According to DFT (PBE), Al<sub>2</sub>AgCo<sub>2</sub> (I4/mmm) has a volume of the conventional unit cell (10 atoms) of 135.8 Å³. At the r2SCAN meta-GGA level, MgLaGe<sub>2</sub> (Pnma) shows a unit cell volume of 366.4 Å³ and a number of formula units Z of 4. At the r2SCAN meta-GGA level, AlLi<sub>2</sub>F<sub>5</sub> (C2/m) shows a unit cell volume of 167.8 Å³ and a number of formula units Z of 2. At the N12 level, Fe<sub>2</sub>AsPTe<sub>2</sub> (P-1) shows a conventional cell volume of 194.4 Å³, a number of atoms in the cell of 12 and a volume per atom of 16.20 Å³. According to LAK, sodium phosphide (Fm-3m) has a volume of the unit cell (16 atoms) of 321.0 Å³ and a volume per atom of 20.06 Å³. According to r2SCAN meta-GGA, In<sub>2</sub>Ru<sub>3</sub>B<sub>2</sub> (Cmmm) has a unit-cell volume (14 atoms) of 183.5 Å³. At the MACE-MPA-0 (machine-learned potential) level, ordered In<sub>0.6</sub>Ga<sub>0.4</sub>As<sub>0.8</sub>Sb<sub>0.2</sub> (Imm2) shows a volume of the unit cell of 571.5 Å³, a number of atoms in the cell of 20 and a volume per atom of 28.58 Å³. At the vdW-DF-cx level, zabuyelite (lithium carbonate) shows a cell volume of 238.1 Å³ and a number of formula units Z of 4. According to EAM (force field), CuPdCo<sub>6</sub> (Pmm2) has a cell volume of 93.82 Å³, a number of formula units Z of 1 and a volume per atom of 11.73 Å³. At the TM level, CuSmO<sub>3</sub> (Pm-3m) shows a cell volume V (5 atoms) of 54.56 Å³ and a volume per atom of 10.91 Å³. At the PET-OMat-S (machine-learned potential) level, tin ditelluride (P-3m1) (remark: doubtful: it relaxed to a cell whose proportions differ from the given one's by over 8%) shows a unit cell volume of 94.97 Å³ and a number of formula units Z of 1. According to r2SCAN meta-GGA, AgSr<sub>2</sub> (C2/m) has a unit cell volume (12 atoms) of 479.3 Å³. According to DFT (PBE), SnAu<sub>2</sub>Ag (Pmm2) has a volume of the conventional unit cell of 159.1 Å³ and a number of formula units Z of 2. According to r2SCAN meta-GGA, TiSi2-type titanium digermanide has a unit cell volume (24 atoms) of 380.0 Å³. At the DFT-LDA level, Ca<sub>4</sub>SbAsBr<sub>2</sub> (I-4m2) shows a unit cell volume (Z = 2) of 437.6 Å³. According to MS2, ordered Ga<sub>0.5</sub>Sc<sub>0.5</sub>N (R3m) (remark: doubtful: the cell isn't fully relaxed) has a unit cell volume (hexagonal axes) of 155.9 Å³ and a number of atoms in the cell of 12. At the HISS level, Ba3Sr (P-6m2) shows a conventional cell volume of 265.3 Å³ and a number of formula units Z of 1. At the DFT (PBEsol) level, AlGa<sub>2</sub>As<sub>3</sub> (P3m1) shows a unit cell volume of 136.7 Å³, a number of atoms in the cell of 6 and a volume per atom of 22.78 Å³. At the r2SCAN meta-GGA level, Hf2InN (R-3m) shows a unit cell volume (hexagonal axes) of 201.1 Å³, a number of formula units Z of 3 and a volume per atom of 16.76 Å³. At the rVV10 level, VMo2Se2Te4 (P3m1) shows a volume of the unit cell of 228.2 Å³, a number of formula units Z of 1 and a volume per atom of 25.36 Å³. According to r2SCAN meta-GGA, NiAlMo<sub>8</sub>Ti<sub>2</sub> (P-1) has a unit cell volume of 182.9 Å³ and a number of atoms in the cell of 12. According to r2SCAN meta-GGA, V<sub>6</sub>HfP<sub>4</sub> (P-6m2) has a volume of the unit cell of 147.8 Å³ and a number of formula units Z of 1. According to DFT (PBEsol), ScY<sub>3</sub>P<sub>4</sub> (Pm-3m) has a volume of the conventional unit cell (8 atoms) of 168.7 Å³ and a volume per atom of 21.09 Å³. At the DFT-LDA level, SnZrPb<sub>2</sub>O<sub>6</sub> (P4/mmm) shows a conventional cell volume of 137.1 Å³, a number of formula units Z of 1 and a volume per atom of 13.71 Å³. According to TM, Zr2AuCd (P4mm) has a volume of the unit cell of 81.56 Å³ and a number of formula units Z of 1. At the EAM (force field) level, CuMg<sub>2</sub> (Fddd) (remark: doubtful: it relaxed to a cell whose proportions differ from the given one's by over 8%) shows a unit cell volume of 939.7 Å³ and a number of atoms in the cell of 48. At the GFN1-xTB (tight binding) level, ordered Sn<sub>0.375</sub>Si<sub>0.125</sub>Ge<sub>0.5</sub> (Pm) shows a unit-cell volume of 214.6 Å³, a number of atoms in the cell of 8 and a volume per atom of 26.83 Å³. At the r2SCAN+rVV10 level, Bi<sub>3</sub>Te<sub>2</sub>S<sub>2</sub> (R-3m) shows a unit cell volume (hexagonal axes, 21 atoms) of 629.2 Å³. According to TM, Ni<sub>2</sub>SrF<sub>6</sub> (C2/m) has a volume of the unit cell (Z = 2) of 248.7 Å³. At the r2SCAN meta-GGA level, Ga<sub>7</sub>Ta<sub>3</sub> (C2/m) shows a cell volume V of 316.0 Å³ and a number of formula units Z of 2. At the r2SCAN meta-GGA level, CuIrTaO6 (P42nm) shows a unit cell volume (18 atoms) of 195.5 Å³ and a volume per atom of 10.86 Å³. At the DFT (PBEsol) level, magnesium indium telluride (Ama2) shows a cell volume (28 atoms) of 969.0 Å³.